## Ga₄Pt₃IrSr₂ (space group P4̄m2)
DFT (r2SCAN) results
permittivity at 633 nm (ε1): -6.4
permittivity at 633 nm (ε2): 19

## Ga₃Pd₄Sr₂Ge (space group P4̄m2)
DFT (r2SCAN) results
permittivity at 633 nm (ε1): -13
permittivity at 633 nm (ε2): 10

## Y₄SiN₃ (space group P6₃/mmc)
DFT (r2SCAN) results
permittivity at 633 nm (ε1): -1.6
permittivity at 633 nm (ε2): 6.9

## SnZn₅Sr₂ (space group Cmcm)
DFT (r2SCAN) results
permittivity at 633 nm (ε1): -1.4
permittivity at 633 nm (ε2): 20

## Sn (space group Fm-3m)
DFT (r2SCAN) results
permittivity at 633 nm (ε1): -35
permittivity at 633 nm (ε2): 46

## Ga₃Ir₄La₂Ge (space group P4̄m2)
DFT (r2SCAN) results
permittivity at 633 nm (ε1): -1.9
permittivity at 633 nm (ε2): 21

## ZnNb₄Ti₄ (space group I4/mmm)
DFT (r2SCAN) results
permittivity at 633 nm (ε1): -6.8
permittivity at 633 nm (ε2): 26

## CuCaSrGe₂Si (space group Fmmm)
DFT (r2SCAN) results
permittivity at 633 nm (ε1): 16
permittivity at 633 nm (ε2): 16

## rock-salt TiC (space group Fm-3m)
DFT (r2SCAN) results
permittivity at 633 nm (ε1): 6.2
permittivity at 633 nm (ε2): 18

## KLi2Ga2Ge2 (space group R-3m)
DFT (r2SCAN) results
permittivity at 633 nm (ε1): 12
permittivity at 633 nm (ε2): 15

## Sc6Au2ON (space group Fm-3m)
DFT (r2SCAN) results
permittivity at 633 nm (ε1): 5.8
permittivity at 633 nm (ε2): 20

## CuNi₄Si (space group C2/m)
DFT (r2SCAN) results
permittivity at 633 nm (ε1): -8.9
permittivity at 633 nm (ε2): 16